| Crystal | Symmetry | Theory | Remark | Net moment [μB/atom] |
|---|---|---|---|---|
| Ag1 Ba1 Ca2 F8 | P-1, No. 2 | r2SCAN meta-GGA | - | 0.08 |
| NaCaCoF6 | P-31c | r2SCAN+U | the magnetic order is undecided | 0.00 |
| In2SiSe5 | C2221 | r2SCAN+rVV10 | - | 0.00 |
| PbLa4Si3O13 | P63 | r2SCAN meta-GGA | - | 0.00 |